AgCu2Sn4 (R-3m) by PET-OMat-S (machine-learned potential) => unit cell volume (hexagonal axes, Z = 3) 463.2 Å³